r2SCAN+U gives YAgNiF6 (No. 163) an energy separation to the next valence band of the same spin of 0.00 eV. r2SCAN gives Cr5FeIr6 (No. 71) a D(EF) with spin-orbit interaction of 0.93 per eV per atom and an atomization energy per atom with SOC of 5.29 eV atom⁻¹. r2SCAN gives Pd12Sn3Ge (No. 123) a D(EF) with spin-orbit interaction of 0.24 per eV per atom. r2SCAN gives sodium hexathiohypodiphosphate (Na4P2S6) (No. 12) a total (electronic + ionic) dielectric constant of 6.6. r2SCAN with HSE06 band edges gives Fe substituting for Ge in zinc-blende GeSi (in the growth environment that most promotes this defect) (remark: further charges may be stable) a formation energy at the VBM for charge state 0 of 3.12 eV, a formation energy at the VBM for charge state -1 of 3.60 eV, a formation energy at the VBM for charge state -2 of 4.60 eV and a formation energy at the VBM for charge state -3 of 6.08 eV. r2SCAN with HSE06 band edges gives F on O's site in baddeleyite-type TiO2 (P21/c) (site 4e at 0.44 0.18 0.65) (remark: further charges may be stable) a zero-phonon line for hole capture in charge state 0 of 3.42 eV, a Franck-Condon shift dFC for capture of a hole by a center of charge 0 of 0.42 eV, an average phonon energy ⟨ħω⟩ for hole trapping at a defect of charge 0 of 83 meV, a lower limit on the Huang–Rhys factor for hole capture by a center of charge 0 of 5.1, a classical barrier for nonradiative hole capture in charge state 0 of 5.30 eV and an emission maximum assuming radiative hole capture by a center of charge 0 of 3.00 eV. r2SCAN predicts that CrGa (No. 166) has a Drude plasma energy ħΩ_p of 1.86 eV, a Fermi velocity vF (rms) of 2.48 ×10⁵ m/s, a product of electrical resistivity ρ and carrier mean free path λ of 37.9 ×10⁻¹⁶ Ω m², a minimum plasma frequency of 1.77 eV, a maximum plasma energy ħω_p of 2.02 eV and a resistivity–mean free path product along the best axis of 34.2 ×10⁻¹⁶ Ω m². HSE06 predicts that TlScGa2Br6 (No. 146) has a calculated Eg (direct) of 3.12 eV, a calculated band-gap energy (incl. SOC) of 2.86 eV and a calculated SOC-corrected minimum direct gap of 3.10 eV.